At the r²SCAN+rVV10 level, UBrClF (No. 160) shows a monolayer thickness t (top to bottom atomic plane) of 3.70 Å, a lattice strain on going from bulk to free-standing monolayer of 0.0 %, a bulk interlayer spacing of 6.63 Å and a closest atomic contact between neighboring layers of 3.79 Å.
At the r²SCAN+rVV10 level, Cr2TaS6 (C2/m) shows a monolayer thickness t (top to bottom atomic plane) of 2.94 Å, a lattice strain on going from bulk to free-standing monolayer of 0.0 %, a bulk interlayer spacing of 5.95 Å and a closest atomic contact between neighboring layers of 3.54 Å.
According to r²SCAN+rVV10, TaKOBr4 (No. 5) has a monolayer thickness t (top to bottom atomic plane) of 3.62 Å, a lattice strain on going from bulk to free-standing monolayer of 0.0 %, a bulk interlayer spacing of 6.35 Å and a closest atomic contact between neighboring layers of 3.79 Å.
At the r²SCAN+rVV10 level, Nb3Cl8 (No. 164) shows a monolayer thickness t (top to bottom atomic plane) of 3.49 Å, a lattice strain on going from bulk to free-standing monolayer of 0.0 %, a bulk interlayer spacing of 6.13 Å and a closest atomic contact between neighboring layers of 3.48 Å.
At the r²SCAN+rVV10 level, ZrP2Se6 (No. 146) shows a monolayer thickness t (top to bottom atomic plane) of 3.50 Å, a lattice strain on going from bulk to free-standing monolayer of 0.4 %, a bulk interlayer spacing of 6.71 Å and a closest atomic contact between neighboring layers of 3.83 Å.
At the r²SCAN+rVV10 level, Sn4PdSe3 (No. 6) shows a monolayer thickness t (top to bottom atomic plane) of 9.00 Å, a bulk interlayer spacing of 11.81 Å and a closest atomic contact between neighboring layers of 3.56 Å.
At the r²SCAN+rVV10 level, TeSeO4 (No. 59) shows a monolayer thickness t (top to bottom atomic plane) of 2.47 Å, a bulk interlayer spacing of 4.10 Å and a closest atomic contact between neighboring layers of 3.07 Å.
According to r²SCAN+rVV10, Ba2AuAl (R3m) has a monolayer thickness t (top to bottom atomic plane) of 4.16 Å, a lattice strain on going from bulk to free-standing monolayer of 2.0 %, a bulk interlayer spacing of 8.76 Å and a closest atomic contact between neighboring layers of 5.08 Å.
At the r²SCAN+rVV10 level, U2NaO2Br6 (No. 71) shows a monolayer thickness t (top to bottom atomic plane) of 3.80 Å, a bulk interlayer spacing of 6.45 Å and a closest atomic contact between neighboring layers of 3.85 Å.